## Li4Zn4AsP3 (P-43m)
DFT-PBE results
unit cell volume (12 atoms): 195.9 Å³

## Pt7Ni (I4/mmm)
DFT-r2SCAN results
remark: not the ground state
cell volume (16 atoms): 237.5 Å³
volume per atom: 14.84 Å³